Simulation summary

Zn3SSe2 in Cmc2_1, orthorhombic by PET-OMat-S+D3(BJ) (machine-learned potential) => cell volume 517.5 Å³, number of formula units Z 4
Rb2Na2Bi2Si2O7(CO3)2 in C2 by r2SCAN+rVV10 => cell volume (46 atoms) 645.4 Å³, volume per atom 14.03 Å³
lithium sulphate in Cmcm, orthorhombic by DFT-PBEsol => cell volume (28 atoms) 271.5 Å³, volume per atom 9.697 Å³
K2Na2OSe in P4mm by DFT (LDA) => cell volume (Z = 1) 124.3 Å³